First-principles data

compound & space group & method & cell volume (5 atoms) [Å³] \\
\hline
tetragonal CsCuSnN$_{2}$ & P$\bar{4}$m2 & PET-MAD-S 1.6 (machine-learned potential) & 99.59 \\